Calculated properties

## Cs5NaCl6 in C2/m
r2SCAN+rVV10 results
distance to the convex hull: 73 meV per atom
cohesion energy: 3.31 eV per atom
density ρ: 3.31 g/cm3

## orthorhombic Al<sub>2</sub>W<sub>3</sub>O<sub>12</sub>
r²SCAN results
distance to the convex hull: 12 meV per atom
cohesion energy: 6.43 eV per atom
density ρ: 5.06 g/cm3
formation enthalpy with spin-orbit coupling: -2.585 eV per atom
experiment: density = 5080 kg/m³

## Li<sub>2</sub>HgCdF<sub>6</sub> in Cm, no. 8
r²SCAN results
distance to the convex hull: 35 meV per atom
cohesion energy: 3.46 eV per atom
density ρ: 6.61 g/cm3
formation enthalpy with spin-orbit coupling: -2.459 eV per atom